First-principles data

- Zr2CI2 [P-3m1]: r²SCAN+rVV10 unit cell volume (5 atoms) 114.6 Å³